Computed values

Q: What does LAK give for AlPd$_2$Hf (P6$_3$/mmc)?
A: The unit cell volume (8 atoms) is 139.5 Å³.

Q: What does r2SCAN give for Hf$_5$Ge$_3$N (P6$_3$/mcm)?
A: The cell volume V (Z = 2) is 300.1 Å³.